## HgAs2 in P-3m1, p-type conduction
r2SCAN + spin-orbit coupling results
remark: The undoped crystal's own electrons and holes change the coefficient by 10 μV/K or more up to 10¹⁸ per cm³ at 300 K, up to 10¹⁹ at 600 K and up to 10²⁰ at 900 K, and the second set's often at heavier doping and lower temperature too. Those values, of which some even have their sign reversed, hang on the gap, and on giving electrons and holes the same relaxation time. r2SCAN usually makes a gap too narrow. HSE06 gives these bands a gap of 0.26 eV
S (300 K, doping 1e+18 cm⁻³): 248 μV K⁻¹
S (300 K, doping 1e+19 cm⁻³): 257 μV K⁻¹
S (300 K, doping 1e+20 cm⁻³): 95 μV K⁻¹
S (300 K, doping 1e+21 cm⁻³): 19 μV K⁻¹

## monoclinic potassium hexachlorotellurate(IV), conduction electrons
HSE06 + spin-orbit coupling results
S (300 K, doping 1e+18 cm⁻³): -552 μV K⁻¹
S (300 K, doping 1e+19 cm⁻³): -357 μV K⁻¹
S (300 K, doping 1e+20 cm⁻³): -188 μV K⁻¹
S (300 K, doping 1e+21 cm⁻³): -64 μV K⁻¹